Computed values

crystal; symmetry; functional; result
12R-Ba4CeMn3O12; -; r2SCAN+U; "square root of the c-axis mean-square displacement (MSD) of O at 298 K 0.095 angstrom; √⟨u_⊥c²⟩ of O at 298 K 0.093 angstrom"
La3MnGaSe7; P63; r2SCAN+rVV10; "square root of the c-axis mean-square displacement (MSD) of Se at 298 K 0.100 angstrom; √⟨u_⊥c²⟩ of Se at 298 K 0.097 angstrom"
Ca2Cu2Ga; Immm; r²SCAN; "rms vibrational amplitude of Ca in the a direction at 298 K 0.111 angstrom; square root of the b-axis mean-square displacement of Ca at 298 K 0.103 angstrom; square root of the c-axis mean-square displacement (MSD) of Ca at 298 K 0.106 angstrom; rms vibrational amplitude of Cu in the a direction at 298 K 0.099 angstrom; square root of the b-axis mean-square displacement of Cu at 298 K 0.118 angstrom; square root of the c-axis mean-square displacement (MSD) of Cu at 298 K 0.107 angstrom"
Sr3InRhO6; R-3c; r²SCAN; "square root of the c-axis mean-square displacement (MSD) of O at 298 K 0.078 angstrom; √⟨u_⊥c²⟩ of O at 298 K 0.082 angstrom"
BaMnSnF6; P3; r2SCAN+U; "square root of the c-axis mean-square displacement (MSD) of F at 298 K 0.137 angstrom; √⟨u_⊥c²⟩ of F at 298 K 0.139 angstrom"
K3GeO3(NH2); P-1; r²SCAN; "rms vibrational amplitude of O in the a direction at 298 K 0.126 angstrom; square root of the b-axis mean-square displacement of O at 298 K 0.128 angstrom; square root of the c-axis mean-square displacement (MSD) of O at 298 K 0.133 angstrom; rms vibrational amplitude of N in the a direction at 298 K 0.137 angstrom; square root of the b-axis mean-square displacement of N at 298 K 0.152 angstrom; square root of the c-axis mean-square displacement (MSD) of N at 298 K 0.106 angstrom"
Rb2KYF6; P21/c; r²SCAN; "rms vibrational amplitude of Y in the a direction at 298 K 0.114 angstrom; square root of the b-axis mean-square displacement of Y at 298 K 0.110 angstrom; square root of the c-axis mean-square displacement (MSD) of Y at 298 K 0.114 angstrom; rms vibrational amplitude of F in the a direction at 298 K 0.183 angstrom; square root of the b-axis mean-square displacement of F at 298 K 0.182 angstrom; square root of the c-axis mean-square displacement (MSD) of F at 298 K 0.192 angstrom"
K2LaCl5; Pnma; r2SCAN+rVV10; "rms vibrational amplitude of Cl in the a direction at 298 K 0.152 angstrom; square root of the b-axis mean-square displacement of Cl at 298 K 0.137 angstrom; square root of the c-axis mean-square displacement (MSD) of Cl at 298 K 0.138 angstrom"